compound, space group, theory, remark, result
CuMnS4, #14, r2SCAN meta-GGA, -, unit cell volume (12 atoms) 205.8 Å³; volume per atom 17.15 Å³
Ca2(PO4)I, #14, r2SCAN meta-GGA, -, unit cell volume 572.2 Å³; number of formula units Z 4
ZnPb3, #225, revPBE, -, unit cell volume 473.2 Å³; number of formula units Z 4
BaMgAu2Al2, #164, r2SCAN+SOC, -, unit cell volume 138.2 Å³; number of atoms in the cell 6
GeSiC2, #115, PBEsol+D3(BJ), -, unit cell volume 44.01 Å³; number of formula units Z 1
Na2TiSe3, #12, HSE06+D3, -, unit cell volume 500.6 Å³; number of atoms in the cell 24
B2 CaCd, -, r2SCAN meta-GGA, -, unit cell volume 55.50 Å³; number of atoms in the cell 2
Fe4CoNi3, #139, DFT (PBEsol), -, unit cell volume (Z = 2) 171.8 Å³
VFe2Sn3, Cmmm, DFT (PBEsol), -, unit cell volume 216.0 Å³; number of formula units Z 2
SrPd2Ge2, I4/mmm, DFT (PBEsol), -, unit cell volume 194.7 Å³; number of atoms in the cell 10
TaNbAu, #129, PET-MAD-S 1.6 (machine-learned potential), -, unit cell volume 106.6 Å³; number of formula units Z 2
Pb4GeSn3, #215, r2SCAN meta-GGA, -, unit cell volume 295.6 Å³; number of formula units Z 1
Ag2CdSnSeS3, Pc, r2SCAN meta-GGA, -, unit cell volume (Z = 2) 406.9 Å³; volume per atom 25.43 Å³
CaAl2SiO6, P21/c, r2SCAN meta-GGA, -, unit cell volume 421.6 Å³; number of formula units Z 4
Sn2GeAl5, #156, PET-MAD-S 1.6 (machine-learned potential), -, unit cell volume (Z = 1) 179.0 Å³
CsNaCl2, #70, DFT (PBE), -, unit cell volume 2338 Å³; number of formula units Z 16
LaPd2In2, #11, MS2, -, unit cell volume 225.2 Å³; number of formula units Z 2; volume per atom 22.52 Å³
barium titanium trisulfide, #99, DFT-LDA, doubtful, unit cell volume (Z = 1) 105.0 Å³; volume per atom 20.99 Å³
Ti2Pt3, #63, PET-MAD-S 1.6 (machine-learned potential), -, unit cell volume 314.2 Å³; number of atoms in the cell 20
defect chalcopyrite magnesium gallium selenide, -, PET-MAD-S 1.6 (machine-learned potential), -, unit cell volume 358.4 Å³; number of atoms in the cell 14
Cu3In2Sn, P6/mmm, r2SCAN meta-GGA, -, unit cell volume (Z = 1) 111.2 Å³
AgCuSiTe3, #9, r2SCAN meta-GGA, -, unit cell volume (24 atoms) 675.1 Å³; volume per atom 28.13 Å³
Li3Cu(SO4)2·2H2O, P1, r2SCAN meta-GGA, -, unit cell volume 207.0 Å³; number of formula units Z 1
HgMoNi2, #123, SG4, -, unit cell volume (Z = 1) 55.50 Å³